{"formula": "La3CoSi2 (lanthanum cobalt silicide)", "sg": "No. 62", "xc": "r2SCAN", "ΔE_hull [meV atom⁻¹]": 29, "cohesive energy of the solid [eV atom⁻¹]": 4.90, "DOS at the Fermi level [per eV per atom]": 0.37, "bare electronic specific heat coefficient γ [mJ/(mol K²)]": 5.16, "crystallographic density Dx [g/cm3]": 5.78}
{"formula": "Ti2V2Mn", "sg": "I4/mmm", "xc": "r2SCAN", "ΔE_hull [meV atom⁻¹]": 83, "cohesive energy of the solid [eV atom⁻¹]": 4.40, "DOS at the Fermi level [per eV per atom]": 1.21, "bare electronic specific heat coefficient γ [mJ/(mol K²)]": 14.25, "crystallographic density Dx [g/cm3]": 5.70}
{"formula": "Co2ZnIn intermetallic", "sg": "No. 47", "xc": "r2SCAN", "ΔE_hull [meV atom⁻¹]": 180, "cohesive energy of the solid [eV atom⁻¹]": 3.19, "DOS at the Fermi level [per eV per atom]": 0.36, "bare electronic specific heat coefficient γ [mJ/(mol K²)]": 3.40, "crystallographic density Dx [g/cm3]": 8.77}
{"formula": "Fe2Pd7Pt2 intermetallic", "sg": "No. 2", "xc": "r2SCAN", "ΔE_hull [meV atom⁻¹]": 15, "cohesive energy of the solid [eV atom⁻¹]": 4.65, "DOS at the Fermi level [per eV per atom]": 0.64, "bare electronic specific heat coefficient γ [mJ/(mol K²)]": 16.5, "crystallographic density Dx [g/cm3]": 12.87, "formation energy per atom including spin-orbit coupling [eV atom⁻¹]": -0.151}
{"formula": "Nb2W3Mo4", "sg": "P-3m1", "xc": "r2SCAN", "ΔE_hull [meV atom⁻¹]": 0.0, "cohesive energy of the solid [eV atom⁻¹]": 6.68, "DOS at the Fermi level [per eV per atom]": 0.43, "bare electronic specific heat coefficient γ [mJ/(mol K²)]": 9.18, "crystallographic density Dx [g/cm3]": 12.8, "formation energy per atom including spin-orbit coupling [eV atom⁻¹]": -0.089}
{"formula": "Sr3Mg3Ag8 intermetallic", "sg": "No. 71", "xc": "r2SCAN", "ΔE_hull [meV atom⁻¹]": 41, "cohesive energy of the solid [eV atom⁻¹]": 2.60, "DOS at the Fermi level [per eV per atom]": 0.38, "bare electronic specific heat coefficient γ [mJ/(mol K²)]": 12.5, "crystallographic density Dx [g/cm3]": 6.02}
{"formula": "Pd7SnSb2 (palladium tin antimonide)", "sg": "No. 139", "xc": "r2SCAN", "ΔE_hull [meV atom⁻¹]": 30, "cohesive energy of the solid [eV atom⁻¹]": 4.15, "DOS at the Fermi level [per eV per atom]": 0.27, "bare electronic specific heat coefficient γ [mJ/(mol K²)]": 6.4, "crystallographic density Dx [g/cm3]": 10.25, "formation energy per atom including spin-orbit coupling [eV atom⁻¹]": -0.436}
{"formula": "In5Te6 (indium telluride)", "sg": "No. 12", "xc": "r2SCAN+rVV10", "ΔE_hull [meV atom⁻¹]": 26, "cohesive energy of the solid [eV atom⁻¹]": 2.97, "DOS at the Fermi level [per eV per atom]": 0.25, "bare electronic specific heat coefficient γ [mJ/(mol K²)]": 6.5, "crystallographic density Dx [g/cm3]": 6.65, "formation energy per atom including spin-orbit coupling [eV atom⁻¹]": -0.400}
{"formula": "Mn2Co2RhIrAl2", "sg": "No. 115", "xc": "r2SCAN", "ΔE_hull [meV atom⁻¹]": 74, "cohesive energy of the solid [eV atom⁻¹]": 5.03, "DOS at the Fermi level [per eV per atom]": 0.46, "bare electronic specific heat coefficient γ [mJ/(mol K²)]": 8.80, "crystallographic density Dx [g/cm3]": 9.47, "formation energy per atom including spin-orbit coupling [eV atom⁻¹]": -0.571}
{"formula": "HgCd5O6 (mercury cadmium oxide)", "sg": "No. 12", "xc": "r2SCAN", "ΔE_hull [meV atom⁻¹]": 39, "cohesive energy of the solid [eV atom⁻¹]": 2.99, "DOS at the Fermi level [per eV per atom]": 0.05, "bare electronic specific heat coefficient γ [mJ/(mol K²)]": 1.3, "crystallographic density Dx [g/cm3]": 8.97, "formation energy per atom including spin-orbit coupling [eV atom⁻¹]": -1.077}
{"formula": "ScTiCu4ZnAl", "sg": "P4/mmm", "xc": "r2SCAN", "ΔE_hull [meV atom⁻¹]": 2, "cohesive energy of the solid [eV atom⁻¹]": 3.99, "DOS at the Fermi level [per eV per atom]": 0.35, "bare electronic specific heat coefficient γ [mJ/(mol K²)]": 6.56, "crystallographic density Dx [g/cm3]": 6.59}
{"formula": "SrIr2InSn intermetallic", "sg": "No. 129", "xc": "r2SCAN", "ΔE_hull [meV atom⁻¹]": 0.0, "cohesive energy of the solid [eV atom⁻¹]": 4.82, "DOS at the Fermi level [per eV per atom]": 0.39, "bare electronic specific heat coefficient γ [mJ/(mol K²)]": 4.55, "crystallographic density Dx [g/cm3]": 10.56, "formation energy per atom including spin-orbit coupling [eV atom⁻¹]": -0.461}
{"formula": "Ca3Rh2 intermetallic", "sg": "No. 148", "xc": "r2SCAN", "ΔE_hull [meV atom⁻¹]": 63, "cohesive energy of the solid [eV atom⁻¹]": 3.73, "DOS at the Fermi level [per eV per atom]": 0.51, "bare electronic specific heat coefficient γ [mJ/(mol K²)]": 6.00, "crystallographic density Dx [g/cm3]": 4.48}
{"formula": "Mg9Ag11In4 intermetallic", "sg": "No. 65", "xc": "r2SCAN", "ΔE_hull [meV atom⁻¹]": 37, "cohesive energy of the solid [eV atom⁻¹]": 2.50, "DOS at the Fermi level [per eV per atom]": 0.24, "bare electronic specific heat coefficient γ [mJ/(mol K²)]": 13.7, "crystallographic density Dx [g/cm3]": 6.77}
{"formula": "ScTiS3", "sg": "C2/m", "xc": "r2SCAN", "ΔE_hull [meV atom⁻¹]": 70, "cohesive energy of the solid [eV atom⁻¹]": 5.36, "DOS at the Fermi level [per eV per atom]": 0.27, "bare electronic specific heat coefficient γ [mJ/(mol K²)]": 3.20, "crystallographic density Dx [g/cm3]": 3.21}
{"formula": "CaYSc2", "sg": "P4mm", "xc": "r2SCAN", "ΔE_hull [meV atom⁻¹]": 105, "cohesive energy of the solid [eV atom⁻¹]": 3.46, "DOS at the Fermi level [per eV per atom]": 0.44, "bare electronic specific heat coefficient γ [mJ/(mol K²)]": 4.16, "crystallographic density Dx [g/cm3]": 2.91}
{"formula": "CaAg8Al4 intermetallic", "sg": "No. 139", "xc": "r2SCAN", "ΔE_hull [meV atom⁻¹]": 0.0, "cohesive energy of the solid [eV atom⁻¹]": 3.22, "DOS at the Fermi level [per eV per atom]": 0.26, "bare electronic specific heat coefficient γ [mJ/(mol K²)]": 7.9, "crystallographic density Dx [g/cm3]": 7.28}
{"formula": "Sr2PtGa3 intermetallic", "sg": "No. 25", "xc": "r2SCAN", "ΔE_hull [meV atom⁻¹]": 41, "cohesive energy of the solid [eV atom⁻¹]": 3.68, "DOS at the Fermi level [per eV per atom]": 0.54, "bare electronic specific heat coefficient γ [mJ/(mol K²)]": 7.56, "crystallographic density Dx [g/cm3]": 6.45, "formation energy per atom including spin-orbit coupling [eV atom⁻¹]": -0.709}
{"formula": "LiMgPtGe (lithium magnesium platinum germanide)", "sg": "No. 216", "xc": "r2SCAN", "ΔE_hull [meV atom⁻¹]": 0.0, "cohesive energy of the solid [eV atom⁻¹]": 3.86, "DOS at the Fermi level [per eV per atom]": 0.28, "bare electronic specific heat coefficient γ [mJ/(mol K²)]": 2.68, "crystallographic density Dx [g/cm3]": 8.35, "formation energy per atom including spin-orbit coupling [eV atom⁻¹]": -0.634}
{"formula": "D0a NbPt3", "xc": "r2SCAN", "ΔE_hull [meV atom⁻¹]": 0.0, "cohesive energy of the solid [eV atom⁻¹]": 6.59, "DOS at the Fermi level [per eV per atom]": 0.56, "bare electronic specific heat coefficient γ [mJ/(mol K²)]": 5.28, "crystallographic density Dx [g/cm3]": 18, "formation energy per atom including spin-orbit coupling [eV atom⁻¹]": -0.702}
{"formula": "WPd2Cu intermetallic", "sg": "No. 123", "xc": "r2SCAN", "ΔE_hull [meV atom⁻¹]": 60, "cohesive energy of the solid [eV atom⁻¹]": 5.05, "DOS at the Fermi level [per eV per atom]": 0.46, "bare electronic specific heat coefficient γ [mJ/(mol K²)]": 4.36, "crystallographic density Dx [g/cm3]": 13.5, "formation energy per atom including spin-orbit coupling [eV atom⁻¹]": -0.023}
{"formula": "Ca2ZrPt3Si4 (calcium zirconium platinum silicide)", "sg": "No. 115", "xc": "r2SCAN", "ΔE_hull [meV atom⁻¹]": 108, "cohesive energy of the solid [eV atom⁻¹]": 5.49, "DOS at the Fermi level [per eV per atom]": 0.34, "bare electronic specific heat coefficient γ [mJ/(mol K²)]": 8.1, "crystallographic density Dx [g/cm3]": 7.80, "formation energy per atom including spin-orbit coupling [eV atom⁻¹]": -0.926}
{"formula": "NbAgZn6 intermetallic", "sg": "No. 123", "xc": "r2SCAN", "ΔE_hull [meV atom⁻¹]": 65, "cohesive energy of the solid [eV atom⁻¹]": 2.32, "DOS at the Fermi level [per eV per atom]": 0.40, "bare electronic specific heat coefficient γ [mJ/(mol K²)]": 7.60, "crystallographic density Dx [g/cm3]": 8.27}
{"formula": "MnNp3N6 (manganese neptunium nitride)", "sg": "No. 36", "xc": "r2SCAN", "ΔE_hull [meV atom⁻¹]": 42, "cohesive energy of the solid [eV atom⁻¹]": 5.75, "DOS at the Fermi level [per eV per atom]": 0.33, "bare electronic specific heat coefficient γ [mJ/(mol K²)]": 7.8, "crystallographic density Dx [g/cm3]": 10.45, "formation energy per atom including spin-orbit coupling [eV atom⁻¹]": -1.258}